Simulation summary

* Tl₂BiF₅ (Immm): r2SCAN shifted to the HSE06 gap direct absorption onset at α = 1 μm⁻¹ 4.74 eV, theoretical blueshift of the absorption onset from the bandgap 0.06 eV, direct absorption onset at α = 10 μm⁻¹ 4.80 eV, absorption coefficient at 589 nm from direct transitions 0.00 per μm, limiting efficiency of a 0.5-micrometre-thick solar cell based on the direct absorption spectrum 0.0 %
* SrO₂ (strontium peroxide) (Immm): r2SCAN shifted to the HSE06 gap direct absorption onset at α = 1 μm⁻¹ 4.38 eV, theoretical blueshift of the absorption onset from the bandgap 0.17 eV, absorption coefficient at 589 nm from direct transitions 0.00 per μm, limiting efficiency of a 0.5-micrometre-thick solar cell based on the direct absorption spectrum 0.0 %